BeSnCl$_4$ (Pmn2$_1$, no. 31) | r²SCAN+rVV10 | volume of the unit cell (12 atoms): 303.8 Å³ | volume per atom: 25.32 Å³
Au3InSb2 (Cmcm) | r²SCAN+rVV10 | volume of the unit cell (Z = 4): 550.1 Å³ | volume per atom: 22.92 Å³
GaAlBAs$_3$ (Imm2, no. 44) | MACE-MPA-0 (machine-learned potential) | volume of the unit cell: 242.3 Å³ | number of atoms in the cell: 12
Al$_6$Se$_7$ (P2$_1$/m, no. 11) | DFT (LDA) | volume of the unit cell (Z = 2): 527.5 Å³
Sr2MnO4 (I4/mmm) | PET-OMat-S (machine-learned potential) | volume of the unit cell (14 atoms): 187.3 Å³
Mg$_7$V (Fm$\bar{3}$m, no. 225) | DFT (PBE) (remark: not the ground state) | volume of the unit cell (32 atoms): 690.1 Å³ | volume per atom: 21.57 Å³
SnCdZnO3 (P-3m1) | SevenNet-l3i5 (machine-learned potential) | volume of the unit cell (12 atoms): 159.5 Å³
C$_2$HgN$_2$S$_2$ (C2/m, no. 12) | HSE06+D3 | volume of the unit cell (Z = 2): 289.7 Å³ | volume per atom: 20.70 Å³